First-principles data

Task: estimate the r2SCAN+rVV10 result for the cubic SrZrO₃ (100)/TiO₂ (100) (P4₂/mnm) interface.
Answer: interface separation energy 1.46 J/m^2, minimum interfacial distance 1.84 angstrom and potential step due to the interface dipole -2.80 eV

Task: estimate the r2SCAN+rVV10 result for Immm V3B4(110) on Fm-3m TiC(100).
Answer: interface separation energy 3.80 J/m^2, minimum interfacial distance 2.01 angstrom and work function difference (film minus the substrate) 0.188 eV

Task: estimate the r2SCAN+rVV10 result for the PtSe₂ (0001)/Sb₂Te₂Se (0001) interface (remark: this method failed a lab check: work of separation).
Answer: interface separation energy 0.27 J/m^2

Q: What does r2SCAN+rVV10 give for the SnWO₄ (010)/WSe₂ (0001) interface?
A: The interface separation energy is 0.20 J/m^2, the minimum interfacial distance is 3.54 angstrom and the potential step due to the interface dipole is 0.08 eV.